First-principles data

monoclinic Li$_{2}$Cu$_{2}$TeO$_{6}$ (C2/m, #12)
functional: DFT (r2SCAN)
rms displacement of Te along the a axis at 298 K: 0.062 Å
rms displacement of Te along the b axis at 298 K: 0.053 Å
u$_{rms}$ of Te along c at 298 K: 0.071 Å
rms displacement of O along the a axis at 298 K: 0.088 Å
rms displacement of O along the b axis at 298 K: 0.074 Å
u$_{rms}$ of O along c at 298 K: 0.092 Å

tetragonal Y$_{2}$ZrO$_{2}$ (I4/mmm, #139)
functional: DFT (r2SCAN)
incompressibility: 62 GPa

calcium ferrite-type MgAl2O4 (Pnma)
functional: DFT (r2SCAN)
incompressibility: 216 GPa
observed: bulk modulus 213 GPa (calcium ferrite type, equation-of-state fit, K' fixed to 4)

orthorhombic NbNi$_{3}$Pd$_{2}$ (Cmmm, #65)
functional: DFT (r2SCAN)
PDOS(E$_{F}$) of niobium 4d orbitals per eV per atom of Nb: 0.67
PDOS(E$_{F}$) of nickel 3d orbitals per eV per atom of Ni: 0.55
PDOS(E$_{F}$) of palladium 4d orbitals per eV per atom of Pd: 0.32